ordered In$_{0.75}$Al$_{0.25}$As [P$\bar{4}$3m, no. 215] was studied in r2SCAN+rVV10 with the gap of HSE06, with independent particles, where its k (film, λ = 193 nm) equals 2.61 and its n$_{film}$(193 nm) equals 1.58. Sc$_4$GeTe$_3$ [Cmmm, no. 65] was studied in r2SCAN+rVV10, with independent particles, where its k (film, λ = 193 nm) equals 1.70 and its n$_{film}$(193 nm) equals 1.89. Sc$_6$FeCu$_5$ [Immm, no. 71] was studied in r2SCAN, with independent particles, where its k (film, λ = 193 nm) equals 2.19, its n$_{film}$(193 nm) equals 1.54 and its absorber thickness for OD = 3 at λ = 193 nm equals 50 nm.